{"formula": "Al2CS", "sg": "P-4m2, #115", "xc": "PBEsol", "unit cell volume [Å³]": 60.72, "number of formula units Z": 1}
{"formula": "TaNb2VC4", "sg": "Pmm2, #25", "xc": "HSE06", "unit cell volume (Z = 1) [Å³]": 84.17, "volume per atom [Å³]": 10.52}
{"formula": "YC2 (yttrium dicarbide)", "sg": "Fmmm, #69", "xc": "HISS+SOC", "volume of the conventional unit cell (12 atoms) [Å³]": 165.6}
{"formula": "CuCdAlTe3", "sg": "Cc", "xc": "r2SCAN", "unit-cell volume (Z = 4) [Å³]": 713.5}
{"formula": "Cs2TeO4 (cesium tellurate)", "sg": "I4/mmm, #139", "xc": "r2SCAN", "volume of the unit cell (Z = 2) [Å³]": 255.4}
{"formula": "ZrO (zirconium monoxide)", "sg": "C2/m, #12", "xc": "PBEsol", "unit cell volume [Å³]": 264.2, "number of formula units Z": 10, "volume per atom [Å³]": 13.21}
{"formula": "Al2GaInP4", "sg": "Pmm2, #25", "xc": "r2SCAN", "unit-cell volume [Å³]": 173.2, "number of formula units Z": 1, "volume per atom [Å³]": 21.65}
{"formula": "Al2KSbO6", "sg": "C2/m, #12", "xc": "r2SCAN", "unit cell volume [Å³]": 286.6, "number of atoms in the cell": 20}
{"formula": "NiO", "sg": "I4/mmm", "xc": "PBEsol", "remark": "not the ground state; doubtful", "unit-cell volume (Z = 2) [Å³]": 34.83, "volume per atom [Å³]": 8.708}
{"formula": "MnMoNb6", "sg": "Pmmm, #47", "xc": "MACE-MPA-0 (machine-learned potential)", "unit cell volume [Å³]": 136.0, "number of atoms in the cell": 8}
{"formula": "PtCoRu2Si8", "sg": "R3m, #160", "xc": "SevenNet-l3i5 (machine-learned potential)", "cell volume (hexagonal axes, 36 atoms) [Å³]": 526.6}
{"formula": "Fe3Zr2Si", "sg": "P63/mmc, #194", "xc": "r2SCAN", "unit cell volume (Z = 2) [Å³]": 175.2, "volume per atom [Å³]": 14.60}
{"formula": "orthorhombic iron disulfide", "xc": "r2SCAN", "cell volume (6 atoms) [Å³]": 80.88}
{"formula": "CdGeI4", "sg": "P2/m, #10", "xc": "LDA", "cell volume V (6 atoms) [Å³]": 204.9}
{"formula": "WO2 (tungsten dioxide)", "sg": "Fm-3m, #225", "xc": "r2SCAN", "cell volume (12 atoms) [Å³]": 119.0}
{"formula": "Se (selenium)", "sg": "P3121, #152", "xc": "LDA", "unit cell volume (3 atoms) [Å³]": 69.09}
{"formula": "Zn3Ni2Zr", "sg": "P6/mmm, #191", "xc": "r2SCAN", "volume of the unit cell [Å³]": 84.00, "number of formula units Z": 1, "volume per atom [Å³]": 14.00}
{"formula": "Ca5N2Se2", "sg": "C2/m, #12", "xc": "SevenNet-0 (machine-learned potential)", "unit cell volume [Å³]": 402.2, "number of atoms in the cell": 18, "volume per atom [Å³]": 22.34}
{"formula": "Au2CuPd2Sn", "sg": "R3m", "xc": "HSE06", "cell volume V (hexagonal axes) [Å³]": 314.1, "number of atoms in the cell": 18}
{"formula": "CNCl (cyanogen chloride)", "sg": "Pmmn, #59", "xc": "r2SCAN+D4", "unit cell volume [Å³]": 118.7, "number of atoms in the cell": 6, "volume per atom [Å³]": 19.78}
{"formula": "InGaAl4P2Bi4", "sg": "Cm, #8", "xc": "HISS+SOC", "unit cell volume [Å³]": 672.8, "number of formula units Z": 2}
{"formula": "SnSiAs2", "sg": "I-42d", "xc": "SCAN", "volume of the conventional unit cell (16 atoms) [Å³]": 387.7}
{"formula": "ZrCuGaAl", "sg": "Pmmm", "xc": "PET-OMAD-S (machine-learned potential)", "volume of the conventional unit cell [Å³]": 63.22, "number of formula units Z": 1, "volume per atom [Å³]": 15.81}
{"formula": "Sn15Pt16MnMg32", "sg": "Fmm2, #42", "xc": "PBEsol", "unit-cell volume [Å³]": 4928, "number of atoms in the cell": 256}
{"formula": "Na3PS4 (sodium thiophosphate)", "sg": "I-43m, #217", "xc": "PBEsol", "volume of the conventional unit cell [Å³]": 331.4, "number of formula units Z": 2}
{"formula": "AlZnMg", "sg": "Amm2, #38", "xc": "r2SCAN", "volume of the conventional unit cell [Å³]": 412.6, "number of atoms in the cell": 24}
{"formula": "PSe2", "sg": "C2/m, #12", "xc": "r2SCAN+rVV10", "volume of the conventional unit cell (24 atoms) [Å³]": 565.9}
{"formula": "YInGa6N8", "sg": "C2/m", "xc": "SevenNet-0 (machine-learned potential)", "volume of the unit cell [Å³]": 354.4, "number of atoms in the cell": 32}
{"formula": "columbite-type zinc metavanadate", "xc": "r2SCAN+U", "cell volume [Å³]": 361.1, "number of atoms in the cell": 36}
{"formula": "InAs", "sg": "P42/mnm", "xc": "r2SCAN+rVV10", "cell volume (8 atoms) [Å³]": 237.1}
{"formula": "Al3RhPd2", "sg": "P-3m1, #164", "xc": "r2SCAN", "conventional cell volume (6 atoms) [Å³]": 83.37, "volume per atom [Å³]": 13.90}
{"formula": "WBaSe4", "sg": "I41/amd, #141", "xc": "PBEsol", "cell volume (Z = 4) [Å³]": 838.8}